Ca$_{2}$MgRh$_{3}$ [P6$_{3}$/mmc]
functional: DFT (r2SCAN)
density of states at the Fermi level: 0.51 per eV per atom